Compound  Theory  Remark  Real part of the refractive index at 633 nm
amorphous Si₄₁N₃₀H₂₉ (2.366 g/cc)  r2SCAN with HSE06's shift  a learned potential made the glass; this method failed a lab check: refractive index  2.343
amorphous Si₈₁H₁₉ (2.291 g/cc)  r2SCAN with HSE06's shift  a learned potential made the glass; this method failed a lab check: refractive index  4.015
amorphous Zn53Sn28Ga19 oxide  r2SCAN with HSE06's shift  a learned potential made the glass  2.016
amorphous Ga₂O₃–In₂O₃–ZnO (60.2 mol% Ga₂O₃, 25 mol% In₂O₃, 14.8 mol% ZnO)  r2SCAN with HSE06's shift  a learned potential made the glass  1.973